First-principles data

HSE06 run on rhombohedral Ti3Te4 (R-3m, rhombohedral) (remark: other calculations of this phase find no net moment) finished: total spin moment = 4.00 μB/formula unit
r2SCAN+U run on Sc2VO5 (P21/m) (remark: the magnetic order is undecided) finished: total spin moment = 1.00 μB/formula unit
r2SCAN run on hexagonal Na2PdP (P6_3/mmc, hexagonal) finished: total spin moment = 0.00 μB/formula unit
LDA run on ZrTiV2Pd12 (I4/mmm) (remark: another spin order may be lower) finished: total spin moment = 2.65 μB/formula unit
PBEsol run on Li2Cu5S5 (P3m1) finished: total spin moment = 0.00 μB/formula unit
PBEsol run on tetragonal Fe6SiGe (P4/mmm, tetragonal) finished: total spin moment = 9.89 μB/formula unit
r2SCAN+rVV10 run on tetragonal Ce2BiN (P4/nmm, tetragonal) finished: total spin moment = 1.93 μB/formula unit
r2SCAN+rVV10 run on AcO (P-3m1) (remark: the magnetic order is undecided) finished: total spin moment = 0.1 μB/formula unit
r2SCAN run on rhombohedral SrOI2 (R3m, rhombohedral) finished: total spin moment = 0.00 μB/formula unit
r2SCAN+U run on tetragonal AgMo3O10 (P-4m2, tetragonal) finished: total spin moment = 0.00 μB/formula unit
r2SCAN run on tetragonal NaSr4SnSe4 (P-4, tetragonal) finished: total spin moment = 0.00 μB/formula unit
r2SCAN run on Fe2VTe4 (C2/m) finished: total spin moment = 0.00 μB/formula unit
r2SCAN run on monoclinic EuGa (C2/m, monoclinic) (remark: other calculations of this phase find no net moment) finished: total spin moment = 6.98 μB/formula unit
r2SCAN run on tetragonal Ti2Ir2SnTe (P-4m2, tetragonal) finished: total spin moment = 0.00 μB/formula unit
r2SCAN+rVV10 run on trigonal NaCrPo2 (P-3m1, trigonal) finished: total spin moment = 3.0 μB/formula unit
HSE06 run on CoNiFe6 (Cmmm) (remark: another spin order may be lower) finished: total spin moment = 19.14 μB/formula unit
r2SCAN run on Sr4Pt3 (P4/mmm) finished: total spin moment = 0.00 μB/formula unit
revTPSS run on monoclinic Cd5MnSe2Te4 (Cm, monoclinic) (remark: another spin order may be lower) finished: total spin moment = 5.00 μB/formula unit
PBEsol run on monoclinic SrY9Ga2S8 (P2/m, monoclinic) finished: total spin moment = 0.00 μB/formula unit
LDA run on monoclinic Sr2RuSnO6 (C2/m, monoclinic) (remark: another spin order may be lower) finished: total spin moment = 1.98 μB/formula unit
WC run on cubic Co4Ti3Ni (Im-3m, cubic) (remark: another spin order may be lower) finished: total spin moment = 0.99 μB/formula unit
LDA run on orthorhombic KFeCl3 (Pnma, orthorhombic) (remark: other calculations of this phase find no net moment) finished: total spin moment = 4.0 μB/formula unit
r2SCAN run on monoclinic Ba(BrO3)2 (C2/c, monoclinic) finished: total spin moment = 0.00 μB/formula unit
HSE06 run on tetragonal CoPtNi2 (I-4m2, tetragonal) finished: total spin moment = 4.24 μB/formula unit
PBEsol run on hexagonal ErGa2 (P6/mmm, hexagonal) (remark: other calculations of this phase find no net moment) finished: total spin moment = 2.49 μB/formula unit
r2SCAN run on trigonal BiCuTe2 (P3m1, trigonal) finished: total spin moment = 0.00 μB/formula unit
MS-B86bl run on rhombohedral CaFe2HfO6 (R3, rhombohedral) (remark: not the ground state) finished: total spin moment = 10.0 μB/formula unit
r2SCAN+rVV10 run on orthorhombic As4O6 (Cmcm, orthorhombic) finished: total spin moment = 0.00 μB/formula unit
r2SCAN+rVV10 run on WZ InAs finished: total spin moment = 0.00 μB/formula unit
r2SCAN run on YbAuAs (P63/mmc) finished: total spin moment = 0.00 μB/formula unit
LAK run on trigonal BaMoAsO6 (P312, trigonal) (remark: other calculations of this phase find no net moment) finished: total spin moment = 1.00 μB/formula unit
r2SCAN run on orthorhombic Ti2CoNi5 (Pbam, orthorhombic) finished: total spin moment = 0.68 μB/formula unit